Computed values

NbSnPtTe6 (R3, rhombohedral) by optB88-vdW → volume of the unit cell (hexagonal axes) 839.7 Å³, number of formula units Z 3
Pd5Sn (C2/m) by AM05 → unit-cell volume 182.4 Å³, number of formula units Z 2
InB3O6 (Ibam, orthorhombic) by HSE06 → unit-cell volume (Z = 4) 369.6 Å³
NaTl2VBr6 (R-3, rhombohedral) by r2SCAN+U+rVV10 → unit cell volume (hexagonal axes, 30 atoms) 887.7 Å³
Pd3In (Pm-3m, cubic) by PET-OMAD-S (machine-learned potential) → cell volume V (Z = 1) 62.55 Å³
α-Ga2O3 (R-3c) by r2SCAN → cell volume (hexagonal axes, Z = 6) 289.2 Å³
Ti12Tl5C8 (R3m, rhombohedral) by r2SCAN → volume of the conventional unit cell (hexagonal axes) 1052 Å³, number of atoms in the cell 75
La3GeN (P4/mbm, tetragonal) by r2SCAN+rVV10+SOC → cell volume 250.4 Å³, number of formula units Z 2